We ran r²SCAN+rVV10 on Br8Cu2In (C2/m) and found that its hull distance is 119 meV per atom, its atomisation energy per atom is 2.55 eV per atom, its electronic density of states at the Fermi level N(EF) is 0.62 per eV per atom, its unrenormalised electronic heat capacity coefficient is 16.1 mJ/(mol K²) and its density ρ is 4.36 g/cm3.
When the (100) Ni8Ti surface (I4/mmm) (3.7 Å film) is calculated with PBEsol+DMFT, the γel is 168.30 mJ/(mol K²).
Experimentally, FeB (Pnma) has a Sommerfeld coefficient of 10.33 mJ/(mol K²). We ran PBEsol+DMFT on iron monoboride (FeB) (P-6m2) and found that its γel is 2.680 mJ/(mol K²).
When As2MgZr (R-3m) is calculated with r2SCAN, the hull distance is 35 meV per atom, the atomisation energy per atom is 4.26 eV per atom, the electronic density of states at the Fermi level N(EF) is 0.17 per eV per atom, the unrenormalised electronic heat capacity coefficient is 1.56 mJ/(mol K²) and the density ρ is 5.29 g/cm3.
We ran PBEsol+DMFT on the (001) CoNi surface (C2/m) (7.5 Å film) and found that its γel is 60.58 mJ/(mol K²).
When O6Sn2Zr (Pbcn) is calculated with r²SCAN, quasi-harmonic to first order, at constant pressure, with the electrons' part, if any, the heat capacity at constant pressure at 300 K (r2SCAN) is 169.2 J/(mol K).
When Sc4SbN3 (P63/mmc) is calculated with r2SCAN, the vibrational entropy at 50 K is 6.4 J/(mol K), the vibrational entropy at 100 K is 32.8 J/(mol K), the vibrational entropy at 200 K is 99.2 J/(mol K), the vibrational entropy at 298 K is 157.6 J/(mol K), the vibrational entropy at 600 K is 281.6 J/(mol K) and the vibrational entropy at 1000 K is 380.0 J/(mol K).
When AlW (Fd-3m) is calculated with PBEsol, the lowest q = 0 optical phonon frequency ν_opt (minus sign if imaginary) is 152.0 cm⁻¹, the coefficient of linear expansion at 300 K averaged over the three principal axes is 7.527 ×10⁻⁶ K⁻¹, the average Grüneisen parameter at 300 K is 1.912, the CP(T = 300 K) is 45.92 J/(mol K) and the entropy at 298.15 K is 56.32 J/(mol K).
We ran r²SCAN+U on AlO6SbV (P42nm) and found that its Cv(50 K) is 9.0 J/(mol K), its Cv(100 K) is 41.4 J/(mol K), its Cv(200 K) is 110.7 J/(mol K), its Cv(298 K) is 154.8 J/(mol K), its Cv(600 K) is 202.5 J/(mol K) and its Cv(1000 K) is 216.0 J/(mol K).
Experiment gives Au5Sn (ζ', hcp, R32) a density of 17.08 g/cm³. Experiment gives Au5Sn (ζ′, hcp, R32) a formation enthalpy of -34.8 kJ/mol. When Au5Sn (P-1) is calculated with r2SCAN, the hull distance is 57 meV per atom, the atomisation energy per atom is 3.38 eV per atom, the electronic density of states at the Fermi level N(EF) is 0.32 per eV per atom, the unrenormalised electronic heat capacity coefficient is 4.56 mJ/(mol K²), the density ρ is 16.56 g/cm3 and the ΔHf (incl. SOC) is 0.021 eV per atom.
When Sn5Sr5Zn2 (C2/m) is calculated with r2SCAN, the hull distance is 107 meV per atom, the atomisation energy per atom is 2.95 eV per atom, the electronic density of states at the Fermi level N(EF) is 0.36 per eV per atom, the unrenormalised electronic heat capacity coefficient is 10.1 mJ/(mol K²), the density ρ is 5.05 g/cm3 and the ΔHf (incl. SOC) is -0.603 eV per atom.
We ran r2SCAN on BiCa5Ir2 (I4/mcm) and found that its hull distance is 3 meV per atom, its atomisation energy per atom is 3.98 eV per atom, its electronic density of states at the Fermi level N(EF) is 0.40 per eV per atom, its unrenormalised electronic heat capacity coefficient is 7.60 mJ/(mol K²), its density ρ is 5.95 g/cm3 and its ΔHf (incl. SOC) is -0.581 eV per atom.